First-principles data

Crystal  Symmetry  Theory  Cell volume V (12 atoms) [Å³]
barium diselenide (BaSe2)  C2/c  PET-MAD-S 1.6 (machine-learned potential)  404.0